Computed values

According to PET-OMat-S (machine-learned potential), AlMoCo6 (P4/mmm) has a unit cell volume (Z = 1) of 90.83 Å³.
According to r²SCAN, MgNi21In6N7 (R-3) has a unit cell volume (hexagonal axes, 105 atoms) of 1179 Å³.
According to GGA-PBE, trigonal Cu₂Pt₃ (P3̄m1, trigonal) has a unit cell volume of 76.68 Å³ and a number of formula units Z of 1.
At the r²SCAN level, monoclinic Ga₆P₅Sb (Cm, monoclinic) shows a unit cell volume of 518.5 Å³, a number of atoms in the cell of 24 and a volume per atom of 21.60 Å³.
At the DFT-LDA level, rhombohedral Sr₂BiI (R3̄m, rhombohedral) shows a unit cell volume (hexagonal axes) of 449.8 Å³, a number of formula units Z of 3 and a volume per atom of 37.48 Å³.
At the DFT-LDA level, Zr2NbGe6 (C222) shows a unit cell volume of 302.5 Å³, a number of atoms in the cell of 18 and a volume per atom of 16.80 Å³.
At the r²SCAN+rVV10 level, Zn(NH3)CO3 (Pna21) shows a unit cell volume of 364.7 Å³ and a number of formula units Z of 4.
At the optPBE-vdW level, trigonal Ba₂H₃Br (P3̄m1, trigonal) shows a unit cell volume (6 atoms) of 132.5 Å³.
According to r²SCAN+rVV10, triclinic C₅H₅ON₃ (P1̄, triclinic) has a unit cell volume (28 atoms) of 256.8 Å³ and a volume per atom of 9.170 Å³.
According to HSE, BeZnGe2Sb4 (I-42m) has a unit cell volume of 428.8 Å³ and a number of atoms in the cell of 16.
According to GGA-PBEsol, tetragonal MgCrSi₄O₁₀ (P4/ncc, tetragonal) has a unit cell volume (Z = 4) of 770.3 Å³ and a volume per atom of 12.04 Å³.
At the PET-OMat-S (machine-learned potential) level, rhombohedral TiVO₃ (R3̄, rhombohedral) shows a unit cell volume (hexagonal axes, Z = 6) of 330.6 Å³ and a volume per atom of 11.02 Å³.
According to MACE-MPA-0 (machine-learned potential), tetragonal RbKNa₂S₂ (P4mm, tetragonal) has a unit cell volume of 165.4 Å³ and a number of formula units Z of 1.
At the SevenNet-l3i5 (machine-learned potential) level, cubic ScF₃ (Pm3̄m, cubic) shows a unit cell volume of 67.32 Å³ and a number of atoms in the cell of 4.
At the GGA-PBEsol level, MgZn2S3 (P-3m1) shows a unit cell volume (Z = 2) of 196.0 Å³.
At the r²SCAN level, Cu2Mo2O5 (Pmma) shows a unit cell volume (Z = 16) of 1849 Å³.
According to r²SCAN, hexagonal Ti₆CoSe₂ (P6̄2m, hexagonal) has a unit cell volume (Z = 1) of 138.7 Å³ and a volume per atom of 15.41 Å³.
According to SevenNet-l3i5 (machine-learned potential), zinc blende CdSe has a unit cell volume of 239.5 Å³, a number of atoms in the cell of 8 and a volume per atom of 29.94 Å³.
At the r²SCAN+SOC level, trigonal Pb₂HgSeTe₂ (P3̄m1, trigonal) shows a unit cell volume of 184.0 Å³ and a number of atoms in the cell of 6.
According to r²SCAN+rVV10, monoclinic RhTeBr (P2/m, monoclinic) has a unit cell volume of 143.2 Å³ and a number of formula units Z of 2.
At the DFT-LDA level, monoclinic Mo₂S₃Se (P2₁/m, monoclinic) shows a unit cell volume (12 atoms) of 212.0 Å³ and a volume per atom of 17.67 Å³.
At the SevenNet-0 (machine-learned potential) level, rhombohedral Ti₂MnCoSb₂ (R3m, rhombohedral) shows a unit cell volume (hexagonal axes, Z = 3) of 305.0 Å³.
According to r²SCAN, RbTaWO6 (Ima2) has a unit cell volume (36 atoms) of 562.7 Å³.
According to DFT-LDA, Ga2AlSbAs2 (Cm) has a unit cell volume (Z = 2) of 289.0 Å³.
According to HSE, cubic Zn₃WN₄ (P4̄3m, cubic) has a unit cell volume of 97.84 Å³ and a number of atoms in the cell of 8.
At the GGA-PBEsol level, rhombohedral Hf₄TiC₅ (R3̄m, rhombohedral) shows a unit cell volume (hexagonal axes) of 354.0 Å³ and a number of formula units Z of 3.
At the r²SCAN level, tetragonal Fe₄CoMn₄ (I4/mmm, tetragonal) shows a unit cell volume (Z = 2) of 182.6 Å³.
According to HSE06+D3, Pd2PtS6 (P-1) has a unit cell volume of 163.5 Å³, a number of atoms in the cell of 9 and a volume per atom of 18.17 Å³.
At the rVV10 level, trigonal ZrSn₃S₈ (P3̄m1, trigonal) shows a unit cell volume of 281.5 Å³, a number of atoms in the cell of 12 and a volume per atom of 23.45 Å³.
According to r²SCAN, monoclinic ScHfZr₂N₄ (P2/m, monoclinic) has a unit cell volume of 94.01 Å³, a number of atoms in the cell of 8 and a volume per atom of 11.75 Å³.
At the r²SCAN level, trigonal Ti₂InN (P3̄m1, trigonal) shows a unit cell volume (Z = 8) of 461.4 Å³.
At the r²SCAN level, HfSn2 (P6222) shows a unit cell volume (Z = 3) of 200.1 Å³ and a volume per atom of 22.23 Å³.